1. Sc$_{2}$ZrO$_{5}$ (Cmc2$_{1}$, No. 36): the study of doping limits (r²SCAN, against HSE06's band edges) n-type doping limit below the conduction band minimum 1.14 eV, p-type doping limit above the VBM 2.38 eV
2. HfFeIrIn (F$\bar{4}$3m, No. 216): r²SCAN Drude plasma energy ħΩ_p 1.80 eV, rms Fermi velocity ⟨v_F²⟩^(1/2) 2.28 ×10⁵ m/s, ρ·λ 37.7 ×10⁻¹⁶ Ω m²
3. Ag(001)/NaF(110): r²SCAN+rVV10 (remark: this method failed a lab check: a work of adhesion's change between two substrates) work of separation (WoS) 0.49 J/m^2, W$_{adh}$ (upper limit 2 × metal surface energy) 0.49 J/m^2, equilibrium contact angle 129 deg
4. MgGePAs (I2$_{1}$2$_{1}$2$_{1}$, No. 24): r²SCAN average electron effective mass 0.40 m0
5. BiInSe$_{3}$ (Pnma, No. 62): r²SCAN shifted to the HSE06 gap with spin–orbit coupling refractive index at 589 nm for light polarized along a 4.24, index of refraction for b-polarized light (589 nm) 4.62, refractive index along the c axis at 589 nm 4.48
6. amorphous SiO$_{2}$-GeO$_{2}$-Al$_{2}$O$_{3}$-B$_{2}$O$_{3}$ (molar ratio 52.6:33.1:7.4:6.9): r²SCAN+rVV10 (remark: a learned potential made the glass; this method failed its lab check; its conductivities tend to be low) vibrational thermal conductivity at 100 K in the Allen–Feldman model 0.408 W/mK, vibrational thermal conductivity at 150 K in the Allen–Feldman model 0.537 W/mK, vibrational thermal conductivity at 200 K in the Allen–Feldman model 0.620 W/mK, vibrational thermal conductivity at 250 K in the Allen–Feldman model 0.678 W/mK, vibrational thermal conductivity at 400 K in the Allen–Feldman model 0.780 W/mK, vibrational thermal conductivity at 500 K in the Allen–Feldman model 0.817 W/mK
7. AgScZrS4 (Imma): r²SCAN phonon contribution to the Helmholtz free energy (T = 50 K) 37 meV atom⁻¹, phonon contribution to the Helmholtz free energy (T = 100 K) 34 meV atom⁻¹, phonon contribution to the Helmholtz free energy (T = 200 K) 17 meV atom⁻¹, phonon contribution to the Helmholtz free energy (T = 298 K) -10 meV atom⁻¹, phonon contribution to the Helmholtz free energy (T = 600 K) -135 meV atom⁻¹, phonon contribution to the Helmholtz free energy (T = 1000 K) -358 meV atom⁻¹
8. Pt$_{5}$Cu$_{5}$B$_{2}$ (F$\bar{4}$3m, No. 216): r²SCAN K$_{0}$ 222 GPa
9. EuBi11O11(SO3)6F (P1): r²SCAN (remark: the magnetic order is undecided) magnetic moment 0.1 μB/atom
10. RbBe$_{2}$P$_{3}$O$_{10}$ (C2/c, No. 15), Cu$_{Be}$ defect, optimal growth conditions for forming the defect: r²SCAN with HSE06 band edges defect formation enthalpy with the Fermi energy at midgap 0.74 eV
11. Yb2GeSe4 (P21/m), (20-1) surface, ending in Yb over 4 Se: r²SCAN+rVV10 surface relaxation Δz of the outer Yb atoms (relative to the slab center, outward positive) -0.93 angstrom
12. RuRh$_{2}$Al$_{3}$ (P4/mmm, No. 123): r²SCAN average volume per atom 13 Å³/atom
13. GaAl$_{2}$N$_{3}$ (Cm, No. 8), N$_{Ga}$ defect, 2a site (0, 0, 0), most favorable growth conditions for the defect: r²SCAN with HSE06 band edges defect formation enthalpy with the Fermi energy at midgap 8.96 eV
14. Ca$_{4}$VF$_{10}$ (C2/m, No. 12): r²SCAN+U per-axis rms displacement of Ca atoms from equilibrium at 298 K 0.080 angstrom, per-axis rms displacement of V atoms from equilibrium at 298 K 0.080 angstrom, per-axis rms displacement of F atoms from equilibrium at 298 K 0.096 angstrom
15. TmIrSn (P$\bar{6}$2m, No. 189): r²SCAN superconducting transition temperature for μ* = 0.10 without 4f moments 2.3 K, superconducting transition temperature for μ* = 0.16 without 4f moments 0.97 K
16. HfMoMn (Imma, No. 74): r²SCAN shear elastic modulus 73.1 GPa, tensile modulus 191 GPa, negative ratio of transverse to axial strain 0.31, density ρ 11.1 g/cm³, bulk modulus 162 GPa, universal elastic anisotropy (A$_{U}$) 0.24
17. Sr$_{2}$Pt$_{3}$Al$_{8}$ (P4$_{2}$/nmc, No. 137): r²SCAN formation energy per atom -0.9 eV/atom
18. CrCo$_{2}$PdN (P4/mmm, No. 123), uniaxially strained by +2.4% along [001], zero transverse strain: PBEsol+DMFT largest lasting magnetic moment of any d shell in the paramagnetic regime 3.436 μB, largest instantaneous d-shell magnetic moment 3.688 μB
19. Zn(10$\bar{1}$0) contact to ML phosphorene: r²SCAN+rVV10 vacuum level (VL) shift due to the added sheet 0.072 eV
20. Pd2AgZn (Fm-3m), Pt substituting for Pd, 1 in 16: HISS density of electronic states g(E) within roughly 0.4 eV on either side of the Fermi level 0.170 states/eV per atom
21. CoGa$_{2}$O$_{4}$ (P4$_{1}$22, No. 91): r²SCAN+U energy above hull (E$_{hull}$) 14 meV atom⁻¹, density ρ 6.07 g/cm³
22. Au$_{2}$HgSiS$_{3}$Se (Cm, No. 8): PBEsol+D3(BJ) average electron effective mass 0.35 m0
23. half-Heusler TaCoSn: r²SCAN with spin–orbit coupling (remark: The undoped crystal's own electrons and holes change the coefficient by 10 μV/K or more up to 10¹⁸ per cm³ at 900 K, and the second set's often at heavier doping and lower temperature too. Those values hang on the gap, and on giving electrons and holes the same relaxation time. HSE06 gives these bands a gap of 1.44 eV) intrinsic thermopower at 900 K -41 μV/K
24. ordered GeS$_{1.5}$Te$_{0.5}$, 2D sheet, biaxially strained in plane by +0.8%: HSE06 (remark: doubtful) WF 5.3 eV